Simulation summary

Crystal, Space group, Method, "⟨γ⟩_Wulff (MLIP-relaxed slabs, not DFT-relaxed) [J/m2]", "Percentage area of the dominant form in the equilibrium habit, from slabs optimised with a machine-learned interatomic potential and not DFT [%]", "Wulff shape flatness (MLIP-relaxed slabs, no DFT relaxation)", Elongation of the equilibrium crystal shape from slabs relaxed with a machine-learned potential rather than DFT, Sphericity Ψ of the Wulff construction from slabs optimized with a machine-learned interatomic potential and not with DFT
LiZnGa, P-6m2, "a learned potential, on slabs that it relaxed and DFT didn't", 0.91, 40, 1.29, 1, 0.95